Calculated properties

r2SCAN meta-GGA predicts that ScLi<sub>3</sub>Br<sub>6</sub> [#5] has a total magnetic moment of 0.00 μB per formula unit. mBEEF predicts that Mg3FeO4 [Pm-3m] (remark: not the ground state) has a total magnetic moment of 0.00 μB per formula unit.